{"compound": "Hg₃Zn₃Se₅Te", "space_group": "P3m1, no. 156", "method": "DFT-HSE06", "ΔHf [eV per atom]": -0.52}
{"compound": "monoclinic double perovskite Sr₂CaMoO₆", "method": "DFT-r2SCAN", "Vzz(Sr) [×10²¹ V/m²]": -4.39, "Sr quadrupolar asymmetry parameter ηQ": 0.17, "magnitude of e²qQ/h at the Sr site [MHz]": 32.4, "highest ν_NQR(Sr) [MHz]": 5.38, "Vzz(Ca) [×10²¹ V/m²]": 0.54, "Ca quadrupolar asymmetry parameter ηQ": 0.71}
{"compound": "La₂Au₂AlInGa₄", "space_group": "Pmm2, no. 25", "system": "(1,1) superlattice", "method": "DFT-PBEsol", "atomic volume [Å³/atom]": 20.8}
{"compound": "BaSrZnP₂", "space_group": "Cmc2₁, no. 36", "method": "r²SCAN+rVV10 and r²SCAN", "remark": "signs depend on the cell's orientation", "piezoelectric strain coefficient d15 [pC/N]": 3.7, "piezoelectric strain coefficient d24 [pC/N]": 18.0, "piezoelectric strain coefficient d31 [pC/N]": 4.7, "piezoelectric strain coefficient d32 [pC/N]": 28.7, "piezoelectric strain coefficient d33 [pC/N]": -45.9}
{"compound": "YScAsTe", "space_group": "R3m", "method": "r²SCAN+rVV10", "worst-axis ρ0λ [×10⁻¹⁶ Ω m²]": 71.7}
{"compound": "HfRhPtCu", "space_group": "Pmmm, no. 47", "method": "DFT-r2SCAN", "atomic volume [Å³/atom]": 15.0}
{"compound": "BiSb3", "space_group": "R-3m", "method": "optB88-vdW", "lowest q = 0 optical phonon frequency ν_opt (minus sign if imaginary) [cm-1]": 35.95}
{"compound": "La₁₈.₁₈Si₁₈.₁₈O₆₃.₆₄ glass (at.%)", "system": "phosphorus on the lanthanum site", "method": "DFT-HSE06", "remark": "this method failed its lab check; a learned potential made the glass", "standard deviation of the thermodynamic transition level ε(+2/+1) with respect to the VBM, over sites [eV]": 0.39, "standard deviation of the thermodynamic transition level ε(+1/0) with respect to the VBM, over sites [eV]": 0.39, "standard deviation of the thermodynamic transition level ε(0/-1) with respect to the VBM, over sites [eV]": 0.44, "standard deviation of the thermodynamic transition level ε(+2/0) with respect to the VBM, over sites [eV]": 0.32}
{"compound": "TiRe5O18", "space_group": "P-3m1", "method": "DFT-r2SCAN", "ΔR between polarizations at 633 nm [points]": 3, "mean imaginary relative permittivity ε″ due to interband transitions in the 800–2500 nm range": 5.6, "volume-normalized absorption cross-section of a small spherical particle in water, averaged over λ = 700–1350 nm [μm² per μm³]": 33.1, "volume-normalized absorption cross-section of a small spherical particle in water, averaged over λ = 400–700 nm [μm² per μm³]": 4.4}
{"compound": "C₆H₁₀Br₂Cl₂CuN₈", "space_group": "P2₁/c, no. 14", "method": "r²SCAN+rVV10 shifted to the HSE06 gap", "refractive index extrapolated to infinite wavelength": 1.81, "ε∞": 3.26, "index of refraction at 589 nm": 1.88, "Δn(λ → ∞)": 0.110, "birefringence value (Δn) at λ = 589 nm": 0.123, "direct optical absorption onset E_onset at 1 μm⁻¹ [eV]": 2.84}
{"compound": "sillenite-type Bi₁₂GeO₂₀", "observed": "optical gap = 3.0 eV (absorption edge, approximate)", "method": "DFT-r2SCAN", "non-SOC r2SCAN band gap [eV]": 2.94}
{"compound": "Sr2CdUO6", "space_group": "P21/c", "method": "DFT-r2SCAN", "C46 [GPa]": -0.5}